1. Cu4OI2 (#12): r²SCAN+rVV10 magnetic moment 0.00 μB per formula unit
2. CaMgMnN2 (#164): r²SCAN magnetic moment 0.00 μB per formula unit
3. Y2MnCoO6 (#187): GGA-PBE (remark: not the ground state) magnetic moment 5.69 μB per formula unit
4. Cu2SnSe2S (Cc): r²SCAN magnetic moment 0.00 μB per formula unit